Sc2TiFe5Co (space group No. 164) / r2SCAN meta-GGA / maximum local magnetic moment 2.62 μ_B / volume magnetization μ_0M 0.92 T / abs((N_↑ − N_↓)/(N_↑ + N_↓)) at E_F 25 %
Pd8Au2Ge (space group P4/mmm) / r2SCAN meta-GGA (remark: the magnetic order is undecided) / maximum local magnetic moment 0.12 μ_B / volume magnetization μ_0M 0.03 T / abs((N_↑ − N_↓)/(N_↑ + N_↓)) at E_F 33 % / energy advantage of parallel spin alignment over the best alternative arrangement 1 meV per magnetic atom
Ca3GdTe4 (space group No. 47) / r2SCAN meta-GGA (remark: the magnetic order is undecided) / maximum local magnetic moment 7.21 μ_B / volume magnetization μ_0M 0.00 T / abs((N_↑ − N_↓)/(N_↑ + N_↓)) at E_F 0.00 % / energy advantage of parallel spin alignment over the best alternative arrangement -4 meV per magnetic atom
LaMnHfO5 (space group No. 157) / r2SCAN+U / maximum local magnetic moment 3.34 μ_B / volume magnetization μ_0M 0.00 T / energy advantage of parallel spin alignment over the best alternative arrangement -4 meV per magnetic atom